Calculated properties

[r2SCAN shifted to the HSE06 gap] NaLi₂PdF₈ in P2/m, no. 10: refractive index at 589 nm (at 35° from c) = 1.57, refractive index at 589 nm (along b) = 1.62, refractive index at 589 nm (at 36° from a) = 1.74
[r2SCAN+rVV10 shifted to the HSE06 gap] SrTmInBr₆ in P-31c, no. 163: refractive index at 589 nm (across c) = 1.96, refractive index at 589 nm (along c) = 1.94
[r2SCAN shifted to the HSE06 gap] KSrPuO4 in Cm: refractive index at 589 nm (along c) = 1.91, refractive index at 589 nm (along b) = 1.98, refractive index at 589 nm (perpendicular to the bc plane) = 2.02
[r2SCAN shifted to the HSE06 gap+SOC] TlLaI in P-3m1, no. 164: refractive index at 589 nm (across c) = 3.68, refractive index at 589 nm (along c) = 3.35
[r2SCAN shifted to the HSE06 gap] VTe₄O₁₂ in P1, no. 1: refractive index at 589 nm (at 48° from a) = 2.10, refractive index at 589 nm (at 39° from c) = 2.20, refractive index at 589 nm (at 35° from b) = 2.37
[r2SCAN+rVV10 shifted to the HSE06 gap] ordered CsGdSe₁.₅S₀.₅ in P3m1, no. 156: refractive index at 589 nm (across c) = 2.46, refractive index at 589 nm (along c) = 2.36
[r2SCAN+U shifted to the HSE06 gap] nickel(II) selenate (NiSeO₄) in C2/c, no. 15: refractive index at 589 nm (along b) = 1.74, refractive index at 589 nm (at 42° from c) = 1.79, refractive index at 589 nm (at 35° from a) = 1.86
[r2SCAN+rVV10 shifted to the HSE06 gap] CaIn₂I₂Br₂ in C2/m, no. 12: refractive index at 589 nm (nearly perpendicular to the ab plane) = 2.28, refractive index at 589 nm (along b) = 2.31, refractive index at 589 nm (at 6° from a) = 2.41
[r2SCAN+rVV10 shifted to the HSE06 gap] hydrogen iodide (HI) in C2/c, no. 15: refractive index at 589 nm (perpendicular to the ab plane) = 1.73, refractive index at 589 nm (along b) = 2.04, refractive index at 589 nm (along a) = 2.04
[r2SCAN+rVV10 shifted to the HSE06 gap] C₁₂H₁₀N₂O₃ in P-1, no. 2: refractive index at 589 nm (nearly perpendicular to the bc plane) = 1.55, refractive index at 589 nm (at 24° from c) = 2.00, refractive index at 589 nm (at 20° from b) = 2.08
[r2SCAN shifted to the HSE06 gap] AcScGa₂O₆ in R-3, no. 148: refractive index at 589 nm (across c) = 1.89, refractive index at 589 nm (along c) = 1.90
[r2SCAN+rVV10 shifted to the HSE06 gap] Na₃YU₂Se₆ in C2/m, no. 12: refractive index at 589 nm (at 43° from a) = 2.14, refractive index at 589 nm (at 44° from b) = 2.40, refractive index at 589 nm (at 28° from c) = 2.34
[r2SCAN+U shifted to the HSE06 gap] Ca₂Mo₃O₈ in P-1, no. 2: refractive index at 589 nm (at 25° from c) = 2.08, refractive index at 589 nm (at 7° from a) = 2.28, refractive index at 589 nm (at 15° from b) = 2.63
[r2SCAN+U+rVV10 shifted to the HSE06 gap] CsZnTiCl₆ in C2, no. 5: refractive index at 589 nm (at 27° from c) = 1.74, refractive index at 589 nm (at 33° from a) = 1.76, refractive index at 589 nm (at 18° from b) = 1.76
[r2SCAN shifted to the HSE06 gap] YTa₃O₉ in P1, no. 1: refractive index at 589 nm (at 32° from b) = 2.11, refractive index at 589 nm (at 22° from a) = 2.12, refractive index at 589 nm (at 38° from c) = 2.13
[r2SCAN+rVV10 shifted to the HSE06 gap] Rb₂Pu₂ZrS₆ in C2/m, no. 12: refractive index at 589 nm (nearly perpendicular to the ab plane) = 2.14, refractive index at 589 nm (at 23° from a) = 2.58, refractive index at 589 nm (at 23° from b) = 2.68
[r2SCAN shifted to the HSE06 gap+SOC] RbPb2Br5 in I4/mcm: refractive index at 589 nm (across c) = 2.39, refractive index at 589 nm (along c) = 2.30
[r2SCAN shifted to the HSE06 gap] K₂Sn(SO₄)₂ in R-3m, no. 166: refractive index at 589 nm (across c) = 1.79, refractive index at 589 nm (along c) = 1.76
[r2SCAN+rVV10 shifted to the HSE06 gap] CsLi2OsCl8 in P-1: refractive index at 589 nm (at 30° from c) = 1.77, refractive index at 589 nm (at 42° from a) = 2.16, refractive index at 589 nm (at 49° from b) = 2.62
[r2SCAN+U shifted to the HSE06 gap] Ba₂Mn(BO₃)₂ in R-3m, no. 166: refractive index at 589 nm (across c) = 1.87, refractive index at 589 nm (along c) = 1.78
[r2SCAN+rVV10 shifted to the HSE06 gap] AuGeF₆ in P-1, no. 2: refractive index at 589 nm (at 25° from b) = 1.56, refractive index at 589 nm (at 10° from c) = 1.67, refractive index at 589 nm (at 28° from a) = 1.68
[r2SCAN shifted to the HSE06 gap] Eu₆UO₁₂ in R-3, no. 148: refractive index at 589 nm (across c) = 2.21, refractive index at 589 nm (along c) = 2.13
[r2SCAN+rVV10 shifted to the HSE06 gap] Cs₂PtBr₃Cl in Amm2, no. 38: refractive index at 589 nm (along a) = 1.68, refractive index at 589 nm (along b) = 1.87, refractive index at 589 nm (along c) = 1.84
[r2SCAN shifted to the HSE06 gap] TlPb₂BrF₄ in P4/mmm, no. 123: refractive index at 589 nm (across c) = 2.05, refractive index at 589 nm (along c) = 1.99
[r2SCAN shifted to the HSE06 gap] Na₂UTiS₄ in P2/m, no. 10: refractive index at 589 nm (along b) = 2.16, refractive index at 589 nm (at 10° from a) = 2.31, refractive index at 589 nm (nearly perpendicular to the ab plane) = 2.51
[r2SCAN shifted to the HSE06 gap] HgTi(AsO₄)₂ in C2/m, no. 12: refractive index at 589 nm (along b) = 1.88, refractive index at 589 nm (perpendicular to the ab plane) = 1.92, refractive index at 589 nm (along a) = 2.00
[r2SCAN shifted to the HSE06 gap] CsCu₃O₂ in P-3m1, no. 164: refractive index at 589 nm (across c) = 2.30, refractive index at 589 nm (along c) = 1.87
[r2SCAN+rVV10 shifted to the HSE06 gap] Cs₂FeTiS₄ in Fddd, no. 70: refractive index at 589 nm (along a) = 2.94, refractive index at 589 nm (along b) = 2.04, refractive index at 589 nm (along c) = 2.00
[r2SCAN shifted to the HSE06 gap] potassium neodymium double tungstate (KNdW₂O₈) in C2/m, no. 12: refractive index at 589 nm (perpendicular to the ab plane) = 2.06, refractive index at 589 nm (along b) = 2.07, refractive index at 589 nm (along a) = 2.08; vs experimental value: KNdW2O8 (C2/c): refractive index 1.857 (at 589 nm)
[r2SCAN+rVV10 shifted to the HSE06 gap] AgCu5Cl12 in P-1: refractive index at 589 nm (at 18° from a) = 2.08, refractive index at 589 nm (at 37° from b) = 2.19, refractive index at 589 nm (at 42° from c) = 2.79
[r2SCAN shifted to the HSE06 gap] Rb₂Ga₂O(BO₃)₂ in P2₁/c, no. 14: refractive index at 589 nm (along b) = 1.59, refractive index at 589 nm (along c) = 1.59, refractive index at 589 nm (perpendicular to the bc plane) = 1.61
[r2SCAN+rVV10 shifted to the HSE06 gap] CsAgLaBr₆ in C2, no. 5: refractive index at 589 nm (at 19° from a) = 1.75, refractive index at 589 nm (at 27° from c) = 2.15, refractive index at 589 nm (at 7° from b) = 3.01